Hg₂GeSe₄ (I4̄, tetragonal) / G0W0 from r²SCAN (with r²SCAN's spin-orbit coupling added) / calculated excess of the least direct gap over the band gap by G0W0 with spin-orbit coupling: 0.00 eV
Pb₂MgWO₆ (Fm3̄m, cubic) / G0W0 from r²SCAN (with r²SCAN's spin-orbit coupling added) / calculated excess of the least direct gap over the band gap by G0W0 with spin-orbit coupling: 0.00 eV